We ran r2SCAN+rVV10 on AgAu2PS4 (space group I222) and found that its field gradient Vzz (Ag) is -5.81 ×10²¹ V/m², its field gradient's asymmetry (Ag) is 0.75, its field gradient Vzz (P) is -0.51 ×10²¹ V/m², its field gradient's asymmetry (P) is 0.28, its field gradient Vzz (S) is 16.5 ×10²¹ V/m² and its field gradient's asymmetry (S) is 0.60.

When K6NpO6 (space group R-3) is calculated with r2SCAN+U, the magnetisation is 0.048 T.

When C11H13BrO (space group P21) is calculated with HSE06, the computed band gap is 4.88 eV.

When scandium gallium sulfide (ScGa15S16) (space group P3m1, #156) is calculated with HSE06+D3, the formation energy is -0.79 eV per atom.

When Zn5SeS4 (space group I-4m2) is calculated with QSGW with the vertex, the band gap by QSGW with the vertex is 3.72 eV and the least direct gap by QSGW with the vertex is 3.72 eV.

We ran r2SCAN+U on rubidium lithium plutonium bromide (RbLiPuBr5) (space group C2/c, #15) and found that its nearest neighbours (Li–Br) is 2.53 Å, its nearest neighbours (Pu–Br) is 2.88 Å and its nearest neighbours (Rb–Br) is 3.41 Å.

When a TiTc(100) [Pm-3m]/Mg3NF3(100) [Pm-3m] stack is calculated with r2SCAN+rVV10, the shortest distance across is 2.13 Å and the interface dipole is 2.01 eV.

When nickel aluminum tin arsenide (Ni7AlSn2As2) (space group I4/mmm, #139) is calculated with r²SCAN, the absorption of a small sphere in water (400 to 700 nm) is 16 μm²/μm³ and the absorption of a small sphere in water (700 to 1350 nm) is 3.8 μm²/μm³.

We ran r²SCAN on cesium gold arsenide (Cs4Au3As) (space group Pmm2, #25) and found that its volume is 40.5 Å³ per atom.

When wurtzite MgTe (space group P63mc, #186) is calculated with HSE06+D3, the formation energy is -0.97 eV per atom. Measurements on it find a formation enthalpy of -209.3 kJ/mol (wurtzite, 298 K).

When D019 MoRh3 is calculated with r²SCAN, the plasma energy is 4.9 eV, the root mean square Fermi speed is 0.39 ×10⁶ m/s, the states of both spins at Fermi level is 0.85 per eV per atom, the electron phonon coupling lambda is 0.46, the transport electron phonon coupling is 0.44 and the phonon energy below which half of the transport coupling lies is 22 meV.

We ran r2SCAN+SOC on holes in PbZrO3 (space group Amm2) and found that its highest power factor over relaxation time (with a coefficient of at least 100 microvolt per K, 300 K) is 3.6 ×10¹⁰ W/(m K² s).

We ran r²SCAN on strontium germanide (Sr6Ge) (space group P-31m, #162) (remark: the magnetic order is undecided) and found that its net magnetic moment is 0.29 μB per atom.

When thallium barium manganese fluoride (Tl3BaMn2F9) (space group P-3m1, #164) is calculated with r2SCAN+U, the electrons per atom (filled shells, Mn 3d) is 5.1, the band centre from the valence band top (filled shells, Mn 3d) is -1.57 eV, the electrons per atom (filled shells, F 2p) is 5.7 and the band centre from the valence band top (filled shells, F 2p) is -3.84 eV.

When free carriers (electrons) in HgPdP2O7 (space group C2/c, #15) is calculated with HSE06+SOC, the Seebeck coefficient at 300 K (doping 1e+18 per cm³) is -609 μV/K, the Seebeck coefficient at 300 K (doping 1e+19 per cm³) is -412 μV/K, the Seebeck coefficient at 300 K (doping 1e+20 per cm³) is -222 μV/K and the Seebeck coefficient at 300 K (doping 1e+21 per cm³) is -76 μV/K.

We ran r²SCAN on half-Heusler ScNiBi and found that its energy above hull is 0.0 meV/atom, its cohesive energy is 4.36 eV/atom, its density is 8.67 g/cm³ and its formation energy with spin-orbit coupling is -0.660 eV/atom.

We ran r²SCAN on LiNiNpS3 (space group P21/m) and found that its net magnetic moment is 0.00 μB per atom.

When Ge on the Sb site in francium manganese antimonide (FrMnSb) (space group P4/nmm, #129) (substitution level 1/8) is calculated with r²SCAN, the net spin moment of the cell is 1 μB and the largest spin moment on one atom is 4.403 μB.

We ran r2SCAN+rVV10 with HSE06 band edges on the RuAl(110)/GeSe monolayer contact (remark: the sheet didn't stay whole; this method failed a lab check: a barrier's change between two contacts, against spectra) and found that its electron barrier is 0.888 eV and its hole barrier is 0.983 eV.

When Sc2Rh2In (space group Immm) is calculated with r²SCAN, the field gradient Vzz (Sc) is -2.19 ×10²¹ V/m², the field gradient's asymmetry (Sc) is 0.01, the quadrupole coupling size (Sc) is 11.6 MHz, the highest NQR line (Sc) is 2.49 MHz, the field gradient Vzz (Rh) is 13.1 ×10²¹ V/m² and the field gradient's asymmetry (Rh) is 0.67.

When LaNi2PN (space group Cmcm) is calculated with r²SCAN, the resistivity times mean free path along worst axis is 18.6 ×10⁻¹⁶ Ω m².

We ran r²SCAN on SrCuSi2 (space group P21/m) and found that its mean Bader charge (Sr) is 1.35 e, its mean Bader charge (Cu) is -0.34 e and its mean Bader charge (Si) is -0.50 e.

We ran r²SCAN on LaCmZr2O7 (space group Imma, #74) and found that its nearest neighbours (Zr–O) is 2.10 Å, its nearest neighbours (Cm–O) is 2.30 Å and its nearest neighbours (La–O) is 2.35 Å.

When intermetallic CaAuLi (space group Imm2, #44) is calculated with PET-OMat-S (machine-learned potential) (remark: without LO-TO splitting), the highest zone-center phonon frequency is 362 cm⁻¹.

When NbCoSn (space group F-43m) is calculated with r²SCAN, the density is 8.62 g/cm³, the energy above competing phases is -157 meV/atom and the cohesive energy is 5.11 eV/atom. As measured, NbCoSn (F-43m) has a density of 8.51 g/cm³ (half-Heusler, polycrystal, 99.86% dense, spark plasma sintered, Archimedes).

We ran r2SCAN+rVV10 on lithium barium cadmium arsenide (Li2Ba4Cd3As6) (space group Cmcm, #63) and found that its formation energy is -1.03 eV per atom.

When Co on the Zn site in Zn2Si2As3P (space group C2, #5) is calculated with r2SCAN with HSE06 band edges, the zero phonon line (hole capture at charge -1) is 1.17 eV, the relaxation energy (hole capture at charge -1) is 0.16 eV, the mean phonon energy (hole capture at charge -1) is 27 meV, the lower bound on the Huang Rhys factor (hole capture at charge -1) is 5.8, the classical barrier to nonradiative capture (hole capture at charge -1) is 1.65 eV and the emission peak if radiative (hole capture at charge -1) is 1.01 eV.

We ran r²SCAN on intermetallic Sr2ZnAl2 (space group Immm, #71) and found that its field gradient Vzz (Sr) is 3.76 ×10²¹ V/m², its field gradient's asymmetry (Sr) is 0.34, its quadrupole coupling size (Sr) is 27.7 MHz, its highest NQR line (Sr) is 4.57 MHz, its field gradient Vzz (Zn) is 3.78 ×10²¹ V/m² and its field gradient's asymmetry (Zn) is 0.03.

When magnesium nickel ruthenium antimonide (Mg2NiRuSb2) (space group Ibam, #72) is calculated with r²SCAN, the states at the Fermi level per eV per atom of its element (Ni 3d) is 0.57, the states at the Fermi level per eV per atom of its element (Ru 4d) is 0.89, the states at the Fermi level per eV per atom of its element (Sb 5s) is 0.018 and the states at the Fermi level per eV per atom of its element (Sb 5p) is 0.44.

When intermetallic Mn2Ni3Pt2 (space group C2/m, #12) is calculated with r²SCAN, the resistivity times mean free path along worst axis is 20.9 ×10⁻¹⁶ Ω m².

We ran r2SCAN+rVV10 on α-Tl2Te2O5 and found that its electrons per atom (filled shells, Tl 6s) is 1.8, its band centre from the valence band top (filled shells, Tl 6s) is -3.29 eV, its electrons per atom (filled shells, Tl 6p) is 0.7, its band centre from the valence band top (filled shells, Tl 6p) is -2.95 eV, its electrons per atom (filled shells, Te 5s) is 1.4 and its band centre from the valence band top (filled shells, Te 5s) is -8.73 eV.

When intermetallic Ti3TaIr2 (space group P4/mmm, #123) is calculated with r²SCAN, the permittivity at 633 nm (ε1) is 0.78 and the permittivity at 633 nm (ε2) is 21.